DFT results

Formula, Space group, Theory, Remark, Result
PbCd3F8, #221, GGA-PBE, -, unit-cell volume 176.7 Å³; number of formula units Z 1; volume per atom 14.73 Å³
gold (Au), #225, r²SCAN, -, unit-cell volume 70.28 Å³; number of atoms in the cell 4; volume per atom 17.57 Å³
Sc6Ge2BiTe3, #12, r²SCAN, -, unit-cell volume (24 atoms) 586.1 Å³
BiCaCs, #194, HSEsol, -, unit-cell volume (6 atoms) 278.0 Å³
CoFeNdSi2, #119, r²SCAN, -, unit-cell volume 156.4 Å³; number of atoms in the cell 10; volume per atom 15.64 Å³
NiPt6Co5, #71, MACE-MPA-0 (machine-learned potential), -, unit-cell volume (24 atoms) 324.6 Å³
HgMgSeTe, #25, PET-OMat-S (machine-learned potential), -, unit-cell volume 128.4 Å³; number of formula units Z 1
Fe3GaN, Pm-3m, WC, -, unit-cell volume 50.79 Å³; number of formula units Z 1; volume per atom 10.16 Å³
InSn3Sb, Imma, r2SCAN+rVV10, -, unit-cell volume (Z = 4) 704.0 Å³; volume per atom 35.20 Å³
Cd2AsI, #160, GGA-PBEsol, -, "unit-cell volume (hexagonal axes, Z = 3) 391.8 Å³"
Al4SeS3, #156, PBE+D3(BJ), -, unit-cell volume 177.1 Å³; number of formula units Z 1; volume per atom 22.14 Å³
W5Nb3, #229, r²SCAN, -, unit-cell volume (16 atoms) 264.9 Å³; volume per atom 16.56 Å³
C8H20Cu2I2N4S4, #2, HSE06+D3, -, unit-cell volume 498.0 Å³; number of formula units Z 1
Na2AsSe2S, #12, vdW-DF3-opt2, -, unit-cell volume (Z = 4) 620.2 Å³
LuRbSb2O7, #46, r²SCAN, -, unit-cell volume 587.8 Å³; number of formula units Z 4
Fe2As3P, #6, r²SCAN, -, unit-cell volume 86.34 Å³; number of atoms in the cell 6
Bi3Be4Na, #166, SevenNet-l3i5 (machine-learned potential), doubtful: it relaxed to a cell whose proportions differ from the given one's by over 8%, "unit-cell volume (hexagonal axes, Z = 3) 513.2 Å³; volume per atom 21.38 Å³"
CuK2Rb3AsP, #160, r2SCAN+D4+SOC, -, unit-cell volume (hexagonal axes) 753.7 Å³; number of formula units Z 3
GeZnO2, R-3m, SevenNet-l3i5 (machine-learned potential), -, "unit-cell volume (hexagonal axes, Z = 6) 282.1 Å³; volume per atom 11.76 Å³"
Al2AsSb, #156, PBEsol+D3, -, unit-cell volume 103.5 Å³; number of formula units Z 1; volume per atom 25.87 Å³
Ti3HfGe2, #164, SevenNet-l3i5 (machine-learned potential), -, unit-cell volume 202.8 Å³; number of formula units Z 2
NbBiC2, #186, PBE+D3(BJ), -, unit-cell volume 145.8 Å³; number of formula units Z 2
mercuric sulfate (HgSO4), #31, r2SCAN+rVV10, -, unit-cell volume (Z = 2) 150.8 Å³
Be2Zn3Se2Te3, Cm, PET-MAD-S 1.6 (machine-learned potential), -, unit-cell volume (Z = 2) 477.4 Å³; volume per atom 23.87 Å³